Simulation summary

r²SCAN predicts that low-temperature phase manganese bismuth (MnBi) (No. 194) has a phonon entropy S$_{ph}$(50 K) of 16.2 J/(mol K), a phonon entropy S$_{ph}$(100 K) of 39.0 J/(mol K), a phonon entropy S$_{ph}$(200 K) of 69.4 J/(mol K), a phonon entropy S$_{ph}$(298 K) of 88.6 J/(mol K), a phonon entropy S$_{ph}$(600 K) of 122.8 J/(mol K) and a phonon entropy S$_{ph}$(1000 K) of 148.2 J/(mol K).